DFT results

hybrid DFT (HSE06) run on GaCr4Mo (F-43m) finished: VRH Poisson's ratio = 0.315, longitudinal sound velocity v_l (polycrystalline) = 6.915 km/s, isotropic aggregate V_S = 3.590 km/s, Debye temperature from elastic constants = 516.7 K
DFT (r2SCAN) run on zinc gallium selenide (P-42m), Bi substitutional on Se (Bi_Se), site fraction 1/16 finished: substitution energy = 2.27 eV
DFT (r2SCAN) run on AuPt2Ba6 (P-31m), Sr substitutional on Ba (Sr_Ba), site fraction 1/18 finished: unit cell dimension a = 8.014 angstrom, lattice constant c = 7.641 angstrom, mean dopant–neighbour distance over the 3 closest atoms = 3.103 angstrom, per-atom volume change ΔV/V_0 = -0.924 %
DFT (r2SCAN) run on ordered ZnSe0.2S0.8 (I-4m2), calculated at 300 K finished: κ_lat (a axis) = 20 W/mK, lattice thermal conductivity along the b axis = 20 W/mK, lattice thermal conductivity along the c axis = 15 W/mK